First-principles data

| Compound | Space group | Method | Total magnetic moment [μB per formula unit] |
|---|---|---|---|
| AgMgF4 | P21/c | r2SCAN | 0.00 |
| Pb2GaSbSe5 | Pnma | r2SCAN | 0.00 |